DFT (r2SCAN) predicts that Na2CoH5 [I4mm] has a net magnetic moment of 0.00 μB per formula unit.
DFT (PBEsol) predicts that Ti3Co6Ni2Pt [C2/m] (remark: another spin order may be lower) has a net magnetic moment of 4.82 μB per formula unit.
DFT (r2SCAN) predicts that LuCuGa3 [I-4m2] has a net magnetic moment of 0.00 μB per formula unit.
DFT (r2SCAN) gives Au7Zn [I4/mmm] a net magnetic moment of 0.00 μB per formula unit.